With HSE06+BSE, we obtain for rock-salt burnt lime [Fm3̄m] a binding energy E_bind of the lowest momentum-direct exciton of 0.482 eV, a lowest bright exciton energy of 5.153 eV and a 589 nm refractive index with excitonic contributions included of 2.024. As measured, it has a refractive index of 1.838 (cubic, at 589 nm, 298 K).

With HSE06+BSE, we obtain for monoclinic TlNa₂KBrCl₃ [Pm] ((001) in-plane biaxial strain of -3%) a binding energy E_bind of the lowest momentum-direct exciton of 0.787 eV, a lowest bright exciton energy of 3.777 eV and a 589 nm refractive index with excitonic contributions included of 2.022.

With HSE06+BSE, we obtain for trigonal ZrKRbF₆ [P312] a binding energy E_bind of the lowest momentum-direct exciton of 3.914 eV, a lowest bright exciton energy of 6.150 eV and a 589 nm refractive index with excitonic contributions included of 1.466.

Calculations on trigonal WLiRbO₄ [P31c] with HSE06+BSE yield a binding energy E_bind of the lowest momentum-direct exciton of 2.514 eV, a lowest bright exciton energy of 4.027 eV and a 589 nm refractive index with excitonic contributions included of 1.696.

Calculations on moganite (silicon(IV) oxide) ((010) in-plane biaxial strain of +1.6%, no out-of-plane cell relaxation) with HSE06+BSE yield a binding energy E_bind of the lowest momentum-direct exciton of 1.159 eV and a 589 nm refractive index with excitonic contributions included of 1.590. As measured, unstrained SiO2 (amorphous, vitreous silica) has a refractive index of 1.45. As measured, unstrained SiO2 (α-quartz, P3121) has an exciton binding energy of 0.6 eV (single crystal, approximate, absorption edge minus first exciton peak).

Calculations on monoclinic potassium fluoroselenite (KSeO₂F) [P2₁/m] (under uniaxial strain of +1.6% in the [100] direction) with G0W0+BSE yield a binding energy E_bind of the lowest momentum-direct exciton of 2.666 eV, a lowest bright exciton energy of 4.516 eV and a 589 nm refractive index with excitonic contributions included of 1.578.

With G0W0+BSE, we obtain for orthorhombic distrontium titanate (Sr₂TiO₄) [Pbam] (using the Sr₂HfO₄ cell parameters) a binding energy E_bind of the lowest momentum-direct exciton of 0.884 eV, a lowest bright exciton energy of 3.731 eV and a 589 nm refractive index with excitonic contributions included of 2.185.

Calculations on orthorhombic germanium(IV) oxide (GeO₂) [Ima2] with HSE06+BSE yield a binding energy E_bind of the lowest momentum-direct exciton of 1.384 eV, a lowest bright exciton energy of 4.583 eV and a 589 nm refractive index with excitonic contributions included of 1.625. In experiments on GeO2 (phase not stated), the refractive index is 1.708 (at 589 nm, cation coordination 4, mean if anisotropic).